Task: estimate the r2SCAN meta-GGA result for yttrium scandate (YScO3) in #155.
Answer: unit cell volume (hexagonal axes) 392.1 Å³ and number of formula units Z 6

Task: estimate the r2SCAN meta-GGA result for Ba3Ag2 in Cmmm.
Answer: unit cell volume 419.3 Å³, number of formula units Z 2 and volume per atom 41.93 Å³

Q: What does r2SCAN meta-GGA give for NaNdO2 (sodium neodymium oxide) in #141?
A: The unit cell volume (16 atoms) is 247.0 Å³ and the volume per atom is 15.44 Å³.

Task: estimate the DFT (PBEsol) result for AsFe4P in #74 (remark: not the ground state).
Answer: unit cell volume 275.2 Å³ and number of formula units Z 4

Q: What does r2SCAN meta-GGA give for Fe4Co8Ga3Ge (iron cobalt gallium germanide) in #166?
A: The unit cell volume (hexagonal axes, 48 atoms) is 548.6 Å³ and the volume per atom is 11.43 Å³.

Q: What does r2SCAN meta-GGA give for Zr2GaN (zirconium gallium nitride) in #160?
A: The unit cell volume (hexagonal axes) is 193.8 Å³ and the number of formula units Z is 3.

Task: estimate the r2SCAN meta-GGA result for MgZn2Se3 in P3m1.
Answer: unit cell volume (6 atoms) 143.3 Å³ and volume per atom 23.88 Å³

Task: estimate the DFT (PBEsol) result for gold (Au).
Answer: unit cell volume 67.82 Å³, number of atoms in the cell 4 and volume per atom 16.95 Å³

Q: What does r2SCAN meta-GGA give for intermetallic HfGa3 in #139?
A: The unit cell volume is 267.2 Å³ and the number of atoms in the cell is 16.

Task: estimate the MACE-MPA-0 (a learned potential that was trained on PBE), at its own relaxed structure and not DFT's result for Heusler Pd2TiSn in Fm-3m.
Answer: unit cell volume (Z = 4) 271.0 Å³

Q: What does EAM (force field) give for intermetallic MgCu5 in #65 (remark: doubtful: it relaxed to a cell whose proportions differ from the given one's by over 8%)?
A: The unit cell volume (Z = 2) is 167.7 Å³.

Task: estimate the HSEsol result for RbLuHfO4 (rubidium lutetium hafnium oxide) in #10.
Answer: unit cell volume (14 atoms) 192.9 Å³

Task: estimate the DFT (PBEsol) result for intermetallic MnFeNi6 in #25.
Answer: unit cell volume 85.51 Å³, number of formula units Z 1 and volume per atom 10.69 Å³

Task: estimate the DFT (PBEsol) result for intermetallic ScAu4Sn in #191.
Answer: unit cell volume (6 atoms) 113.2 Å³

Q: What does MS0 give for Cr3Si-type PtTa3?
A: The unit cell volume (8 atoms) is 134.4 Å³.

Task: estimate the r²SCAN+D3(BJ) result for Bi2In2Sb2Te9 in #12.
Answer: unit cell volume (30 atoms) 992.9 Å³

Q: What does DFT (PBEsol) give for CdF6He2Sn in #225?
A: The unit cell volume is 590.9 Å³ and the number of formula units Z is 4.

Q: What does PBE+U give for intermetallic Gd2Ag2In in #127?
A: The unit cell volume (10 atoms) is 250.4 Å³.

Task: estimate the DFT (PBEsol) result for ordered Sn0.5Si0.5O2 in #63.
Answer: unit cell volume 283.7 Å³, number of atoms in the cell 24 and volume per atom 11.82 Å³

Q: What does PET-OMat-S+D3(BJ) (machine-learned potential) give for ZrPtSi in Pnma?
A: The unit cell volume is 192.0 Å³ and the number of atoms in the cell is 12.

Task: estimate the HSE06 hybrid DFT result for intermetallic BaZn4La in #216.
Answer: unit cell volume 565.6 Å³ and number of atoms in the cell 24

Q: What does r2SCAN meta-GGA give for Ta6AlSb in Pm-3?
A: The unit cell volume (8 atoms) is 143.2 Å³ and the volume per atom is 17.90 Å³.

Q: What does r2SCAN meta-GGA give for TaZnSi2 (tantalum zinc silicide) in #123?
A: The unit cell volume (Z = 1) is 58.32 Å³.

Q: What does DFT (PBEsol) give for MgHgCdSe3 in P3m1?
A: The unit cell volume (12 atoms) is 333.6 Å³.